Formula	Space group	Functional	Result
Pd2MgBa2	No. 12	r2SCAN meta-GGA	field gradient Vzz (Mg) 0.07 ×10²¹ V/m²; field gradient's asymmetry (Mg) 0.11; quadrupole coupling size (Mg) 0.331 MHz; highest NQR line (Mg) 0.099 MHz
Nb10Si6B	No. 162	r2SCAN meta-GGA	field gradient Vzz (Si) 3.74 ×10²¹ V/m²; field gradient's asymmetry (Si) 0.76; field gradient Vzz (B) -0.35 ×10²¹ V/m²; field gradient's asymmetry (B) 0.00; quadrupole coupling size (B) 0.342 MHz; highest NQR line (B) 0.171 MHz
ULi4K2O6	No. 164	r2SCAN meta-GGA	field gradient Vzz (O) -1.67 ×10²¹ V/m²; field gradient's asymmetry (O) 0.81; quadrupole coupling size (O) 1.03 MHz; highest NQR line (O) 0.282 MHz
WV5Si2	No. 115	r2SCAN meta-GGA	field gradient Vzz (W) 14.9 ×10²¹ V/m²; field gradient's asymmetry (W) 0.00; field gradient Vzz (Si) 0.71 ×10²¹ V/m²; field gradient's asymmetry (Si) 0.31